crystal; symmetry; case; theory; remark; result
CdHg2SeTe2; I-4m2; Sb substituting for Te, 1 in 10; HSE06; doubtful; "net spin magnetization integrated over the cell 0.250 μ_B; maximum site-projected spin moment 0.047 μ_B"
CaCu₆Al₆ intermetallic; Immm; -; r2SCAN; -; "Ca 3d partial density of states at the Fermi level per eV per Ca atom 0.48; Cu 3d partial density of states at the Fermi level per eV per Cu atom 0.097; Al 3p partial density of states at the Fermi level per eV per Al atom 0.28"
MgZnTe2; Pna21; -; r²SCAN+rVV10; -; "G 17.1 GPa; E-modulus 45.6 GPa; Poisson's coefficient ν 0.33; crystal density 4.66 g cm⁻³; bulk modulus 44.6 GPa; elastic anisotropy (universal index) 0.21"
BeZnSi₂As₄(001) surface; I-4; outermost layer a half layer of As, subsurface BeSi, from the bulk band edges; HSE06; -; surface ionization potential (IP) 5.8 eV
Na₂Co(CO₃)₂; P-1; -; r²SCAN+U; -; "average QTAIM atomic volume of Na 8.1 Å^3; average QTAIM atomic volume of Co 9.3 Å^3; average QTAIM atomic volume of C 3.1 Å^3; average QTAIM atomic volume of O 13.8 Å^3"
Sc2IrPt3Si4; P-4m2; -; r2SCAN; -; "3d-projected electron count per Sc site in the occupied bands 1.8; centre of gravity of the occupied Sc 3d states with respect to the Fermi energy -2.27 eV; 5d-projected electron count per Ir site in the occupied bands 8.1; centre of gravity of the occupied Ir 5d states with respect to the Fermi energy -3.78 eV; 5d-projected electron count per Pt site in the occupied bands 8.9; centre of gravity of the occupied Pt 5d states with respect to the Fermi energy -4.96 eV"
dipotassium sulfite; P-3m1; -; r2SCAN; -; "G 11.7 GPa; E-modulus 31.5 GPa; Poisson's coefficient ν 0.34; crystal density 2.47 g cm⁻³; bulk modulus 32.7 GPa; elastic anisotropy (universal index) 1.4"
Be₆S₅O; P31m; -; r2SCAN; -; atomic volume 13 Å³ per atom
NiCr2S4; C2/m; -; GW (G₀W₀@r²SCAN); -; "calculated minimum direct energy gap 1.12 eV; quasiparticle weight at the valence band maximum 0.71; Z factor at the conduction band edge 0.67"
NiSi; -; (001) film, about 11 Å thick, with Hf for the outermost Ni; optB88-vdW; -; vacuum work function 4.6 eV
HfTi2Ni4Sb4; I-42m; -; r²SCAN with spin–orbit coupling; The undoped crystal's own electrons and holes change the coefficient by 10 μV/K or more up to 10¹⁸ per cm³ at 600 K and up to 10¹⁹ at 900 K, and the second set's often at heavier doping and lower temperature too. Those values, of which some even have their sign reversed, hang on the gap, and on giving electrons and holes the same relaxation time. HSE06 gives these bands a gap of 0.88 eV; "undoped conductivity σ divided by scattering time τ at 600 K 0.0097 ×10¹⁸ per Ω m s; undoped conductivity σ divided by scattering time τ at 900 K 0.21 ×10¹⁸ per Ω m s"
TbAuAl intermetallic; Pnma; -; r2SCAN; -; "interband ε2 at 0.5 eV 52; interband ε2 at 0.75 eV 35; interband ε2 at 1 eV 37; interband ε2 at 1.25 eV 30; interband ε2 at 1.5 eV 22; interband ε2 at 2 eV 16"
BaPt₂InSn intermetallic; P2₁/m; (010) surface plane, 7.0 Å film; r²SCAN+SOC; -; density of states within about 0.2 eV of the Fermi energy 0.515 states/eV per atom
Mn₂Rh intermetallic; Cmcm; -; r2SCAN; -; "elastic stiffness constant C11 201 GPa; elastic stiffness constant C12 114 GPa; elastic stiffness constant C13 106 GPa; elastic stiffness constant C22 216 GPa; elastic stiffness constant C23 88.2 GPa; elastic stiffness constant C33 182 GPa"
rubidium neptunium fluoride (Rb₂NpF₆); P-31m; -; r²SCAN+U; -; "energy above the convex hull 54 meV per atom; crystal density 4.39 g cm⁻³"
amorphous aluminum hafnium oxide (Al₀.₅₁Hf₀.₄₉O₁.₇₄₅); -; -; r²SCAN+rVV10; a learned potential made the glass; volumetric mass density 6.79 g cm⁻³